Simulation summary

[PBEsol, quasi-harmonic to first order, at constant pressure, with the electrons' part, if any] Ni₃H₄ (Pm-3m): isobaric heat capacity Cp at room temperature (PBEsol) = 102.2 J/(mol K)
[PET-OMAD-S (machine-learned potential)] RbAuTe (P63/mmc): entropy at 298.15 K = 158.40 J/(mol K)